Computed values

amorphous Nb30Ti27Ta26La17 oxide by r²SCAN+rVV10 (remark: a learned potential made the glass) → density 5.632 g/cm³, Young's modulus 90.715 GPa, mean coordination of the cations 6.033, mean bond length 2.082 Å, formation energy -3.187 eV/atom